Computed values

r²SCAN gives the Mössbauer hyperfine parameters of 193Ir in RbIrO<sub>4</sub> in C2/c an Ir Mössbauer isomer shift with respect to iridium metal of 1.99 mm/s.
r²SCAN predicts that recoil-free γ-ray resonance absorption by iridium-193 in Ir2DyB2 in Fddd, No. 70 has an Ir Mössbauer isomer shift with respect to iridium metal of 1.03 mm/s.
r²SCAN predicts that the 193Ir Mössbauer spectrum of Zr6IrIn2 in P-62m has an Ir Mössbauer isomer shift with respect to iridium metal of 2.64 mm/s.
r²SCAN predicts that the 193Ir Mössbauer spectrum of Rh4IrPt4 in I4/mmm has an Ir Mössbauer isomer shift with respect to iridium metal of -0.26 mm/s.
r²SCAN predicts that the Mössbauer hyperfine parameters of 193Ir in Nb<sub>3</sub>Co<sub>3</sub>Ir<sub>2</sub> in Pmmm has an Ir Mössbauer isomer shift with respect to iridium metal of 1.62 mm/s.
r2SCAN+rVV10 gives the Mössbauer hyperfine parameters of 193Ir in Cs<sub>2</sub>RbIrCl<sub>6</sub> in Fm-3m an Ir Mössbauer isomer shift with respect to iridium metal of -1.99 mm/s and a QS(Ir) of 0.00 mm/s.
r²SCAN gives the Mössbauer hyperfine parameters of 193Ir in Rh<sub>6</sub>IrAl in P4/mmm an Ir Mössbauer isomer shift with respect to iridium metal of 0.73 mm/s.